DFT results

BaPdUO6 (P-31c) / r2SCAN / E<sub>form</sub> -2.38 eV/atom
InGa<sub>2</sub>AlSb<sub>4</sub> (Ama2, #40) / LDA / E<sub>form</sub> -0.12 eV/atom
Pu<sub>4</sub>ZrO<sub>10</sub> (R-3m, #166) / r²SCAN+U / E<sub>form</sub> -3.63 eV/atom
Rb2Mg3GeP4 (C222) / r2SCAN / E<sub>form</sub> -0.65 eV/atom
ThPaSbTe (P4/nmm) / r2SCAN / E<sub>form</sub> -0.91 eV/atom
RuCs2F2I3Br (Fmm2) / r2SCAN / E<sub>form</sub> -1.59 eV/atom
Zr<sub>2</sub>Ni<sub>6</sub>Zn (C2/m, #12) / r2SCAN / E<sub>form</sub> -0.40 eV/atom
K<sub>4</sub>HfSe<sub>4</sub> (P4<sub>2</sub>/nmc, #137) / r²SCAN+rVV10 / E<sub>form</sub> -1.50 eV/atom
Mg<sub>2</sub>CdZnS<sub>4</sub> (I-42m, #121) / r2SCAN / E<sub>form</sub> -1.26 eV/atom
delafossite CuScO<sub>2</sub> (R-3m, #166) / r2SCAN / E<sub>form</sub> -2.59 eV/atom
MgGaTlSe2Te2 (C2) / vdW-DF / E<sub>form</sub> -0.57 eV/atom
Pd<sub>8</sub>PtCu<sub>2</sub> (C2/m, #12) / r2SCAN / E<sub>form</sub> -0.05 eV/atom